r²SCAN gives MgRh₆GeAs₃ (P6̄m2, hexagonal) a Rh 4d contribution to N(EF) in states per eV per Rh atom of 0.58, a Ge 4s contribution to N(EF) in states per eV per Ge atom of 0.028, a Ge 4p contribution to N(EF) in states per eV per Ge atom of 0.15, an As 4s contribution to N(EF) in states per eV per As atom of 0.055 and an As 4p contribution to N(EF) in states per eV per As atom of 0.29.